Calculated properties

PBEsol predicts that Fe₅S₄ in I4/m, #87 has a unit-cell volume (Z = 2) of 215.9 Å³ and a volume per atom of 11.99 Å³. r2SCAN predicts that GeInMg₂Sr in I4mm, #107 has a volume of the conventional unit cell of 255.1 Å³ and a number of atoms in the cell of 10. r2SCAN predicts that La16Al15SbO48 in R3 has a unit cell volume (hexagonal axes) of 2688 Å³, a number of formula units Z of 3 and a volume per atom of 11.20 Å³. r2SCAN predicts that InGaAlAs3 in P3m1 has a cell volume V of 147.9 Å³ and a number of atoms in the cell of 6. r2SCAN predicts that Ge₄LuTiZr₄ in P4/m, #83 has a conventional cell volume of 193.7 Å³ and a number of atoms in the cell of 10. PET-MAD-S 1.6 (machine-learned potential) predicts that rock-salt PbSe in Fm3̄m, #225 has a unit-cell volume of 236.8 Å³ and a number of atoms in the cell of 8. SOGGA predicts that Cd₂MgN₄W in I4̄2m, #121 has a unit cell volume of 228.0 Å³ and a number of formula units Z of 2. r2SCAN+U gives Ba₂NiO₆Te in Fm3̄m, #225 a unit cell volume of 535.2 Å³ and a number of atoms in the cell of 40. r2SCAN gives HfN₃TaZr in I4mm, #107 a volume of the unit cell of 137.3 Å³, a number of atoms in the cell of 12 and a volume per atom of 11.44 Å³. PET-OMat-S (machine-learned potential) gives AsMnV in P4/nmm, #129 a cell volume of 85.06 Å³ and a number of formula units Z of 2. r2SCAN gives Mg₂O₃Sr in P4₂/mnm, #136 a unit cell volume (Z = 4) of 360.7 Å³. r2SCAN+D3(BJ) predicts that AuCuPd₂ in P4/mmm, #123 has a cell volume V (4 atoms) of 57.69 Å³.